AuSe4S2Cl2 (space group P-1)
functional: r2SCAN+rVV10
Au 5d electron count per atom (filled states): 9.4
normalized first moment of the occupied Au 5d projected density of states about the VBM: -4.12 eV
Se 4p electron count per atom (filled states): 3.9
normalized first moment of the occupied Se 4p projected density of states about the VBM: -3.97 eV
S 3p electron count per atom (filled states): 4.1
normalized first moment of the occupied S 3p projected density of states about the VBM: -3.74 eV

cuprite Cu2O (space group Pn-3m), Cl interstitial migration, q=-1
functional: DFT (r2SCAN)
remark: The lowest form's or the saddle's largest moves, in the smaller cell and then in HSE06, add up to over 0.8 Å, so HSE06's value is less sure
3D migration barrier: 0.12 eV

Ba3Pd9Sn2 (space group Immm)
functional: DFT (r2SCAN)
ε1 at 633 nm: -1.2
Im(ε) at 633 nm: 14

V3FePt6 (space group P21/m)
functional: DFT (r2SCAN)
saturation magnetisation μ_0M_s: 0.028 T
Fermi-level spin polarization: 20 %

B1 TbSb, n-type conduction
functional: r2SCAN + SOC
remark: The undoped crystal's own electrons and holes change the coefficient by 10 μV/K or more up to 10²⁰ per cm³ at 300 K, up to 10²¹ at 600 K and up to 10²¹ at 900 K, and the second set's often at heavier doping and lower temperature too. Those values hang on the overlap, and on giving electrons and holes the same relaxation time. r2SCAN can close a real gap. In the DFT code and without spin-orbit coupling, HSE06 gives these bands no gap
Seebeck coefficient at room temperature and a carrier concentration of 1e+18 cm⁻³: -7 μV/K
Seebeck coefficient at room temperature and a carrier concentration of 1e+19 cm⁻³: -7 μV/K
Seebeck coefficient at room temperature and a carrier concentration of 1e+20 cm⁻³: -7 μV/K
Seebeck coefficient at room temperature and a carrier concentration of 1e+21 cm⁻³: -10 μV/K

CrFe2P3 (space group P21/c)
functional: DFT (r2SCAN)
modulus of rigidity: 126 GPa
E: 297 GPa

MnPd7Sb2As2 (space group I4/mmm)
functional: DFT (r2SCAN)
density of states at the Fermi level: 0.38 per eV per atom

Ni2Ga2Sn (space group P-3m1)
functional: DFT (r2SCAN)
Fermi-level density of states g(EF) in the presence of SOC: 0.25 per eV per atom

Y4Ag3Sn (space group I4/mmm)
functional: DFT (r2SCAN)
ratio of absorption cross-section to particle volume for a small sphere suspended in water at wavelengths of 400 to 700 nm: 21 μm²/μm³
ratio of absorption cross-section to particle volume for a small sphere suspended in water at wavelengths of 700 to 1350 nm: 7.4 μm²/μm³

GaGeAsSe glass (atomic ratio Ga:Ge:As:Se = 29:11:21:39)
functional: r2SCAN+rVV10
remark: a learned potential made the glass
phonon heat capacity Cv(100 K) in the harmonic approximation: 0.221 J/g·K
phonon heat capacity Cv(150 K) in the harmonic approximation: 0.271 J/g·K
phonon heat capacity Cv(200 K) in the harmonic approximation: 0.295 J/g·K
phonon heat capacity Cv(250 K) in the harmonic approximation: 0.308 J/g·K
phonon heat capacity Cv(300 K) in the harmonic approximation: 0.315 J/g·K
phonon heat capacity Cv(400 K) in the harmonic approximation: 0.323 J/g·K

CsMnGa2(PO4)3·2H2O (space group C2/c), at 300 K
functional: r2SCAN+U
cubic anharmonic force as a percentage of the harmonic force at classical thermal displacements: 15

MnFe2F6 (space group P42/mnm)
functional: r2SCAN+U
energy separation to the next valence band of the same spin: 0.00 eV